We ran r²SCAN+U on Mn₂NbO₃(PO₄) (space group No. 8) and found that its second-order elastic constant C46 is 2.6 GPa.
When C₁₁H₁₃N₂O₅PZn (space group No. 4) is calculated with r²SCAN+rVV10, the second-order elastic constant C44 is 2.9 GPa, the second-order elastic constant C55 is 4.9 GPa, the second-order elastic constant C66 is 13.6 GPa, the second-order elastic constant C15 is 0.7 GPa, the second-order elastic constant C25 is -3.0 GPa and the second-order elastic constant C35 is 4.9 GPa.
We ran r²SCAN+U on Bi₂CoRhO₆ (space group No. 14) and found that its second-order elastic constant C46 is 0.1 GPa.
When CaMg(TeO₃)₂ (space group No. 15) is calculated with DFT (r2SCAN), the second-order elastic constant C46 is -5.1 GPa.
We ran DFT (r2SCAN) on SrAg2 (space group P6/mmm) and found that its second-order elastic constant C11 is 81.4 GPa, its second-order elastic constant C12 is 51.4 GPa, its second-order elastic constant C13 is 26.8 GPa, its second-order elastic constant C33 is 42.6 GPa and its second-order elastic constant C44 is 19.3 GPa.
When Cs₃BeF₅ (space group No. 140) is calculated with DFT (r2SCAN), the second-order elastic constant C11 is 37.0 GPa, the second-order elastic constant C12 is 20.9 GPa, the second-order elastic constant C13 is 21.4 GPa, the second-order elastic constant C33 is 50.3 GPa, the second-order elastic constant C44 is 13.1 GPa and the second-order elastic constant C66 is 15.6 GPa.
We ran DFT (r2SCAN) on Cu₂MgSiSe₄ (space group No. 121) and found that its second-order elastic constant C11 is 91.5 GPa, its second-order elastic constant C12 is 58.8 GPa, its second-order elastic constant C13 is 54.6 GPa, its second-order elastic constant C33 is 83.4 GPa, its second-order elastic constant C44 is 36.1 GPa and its second-order elastic constant C66 is 36.0 GPa.
When CaAgFeF6 (space group P42nm) is calculated with r²SCAN+U and HSE06, the second-order elastic constant C11 is 82.9 GPa, the second-order elastic constant C12 is 70.9 GPa, the second-order elastic constant C13 is 61.4 GPa, the second-order elastic constant C33 is 127 GPa, the second-order elastic constant C44 is 9.7 GPa and the second-order elastic constant C66 is 57.9 GPa.
When Ti₄ZnGe₇ (space group No. 119) is calculated with DFT (r2SCAN), the second-order elastic constant C11 is 233 GPa, the second-order elastic constant C12 is 96.4 GPa, the second-order elastic constant C13 is 58.6 GPa, the second-order elastic constant C33 is 191 GPa, the second-order elastic constant C44 is 82.4 GPa and the second-order elastic constant C66 is 118 GPa.
When YAu6Si2 (space group P4/mmm) is calculated with DFT (r2SCAN), the second-order elastic constant C11 is 168 GPa, the second-order elastic constant C12 is 88.6 GPa, the second-order elastic constant C13 is 132 GPa, the second-order elastic constant C33 is 172 GPa, the second-order elastic constant C44 is 37.1 GPa and the second-order elastic constant C66 is 13.7 GPa.
When C₈H₅F (space group No. 4) is calculated with r²SCAN+rVV10, the second-order elastic constant C44 is 6.3 GPa, the second-order elastic constant C55 is 1.3 GPa, the second-order elastic constant C66 is 4.1 GPa, the second-order elastic constant C15 is 0.0 GPa, the second-order elastic constant C25 is 0.0 GPa and the second-order elastic constant C35 is -0.1 GPa.
When Sr₂RuH₆ (space group No. 225) is calculated with DFT (r2SCAN), the second-order elastic constant C11 is 109 GPa, the second-order elastic constant C12 is 24.2 GPa and the second-order elastic constant C44 is 30.3 GPa.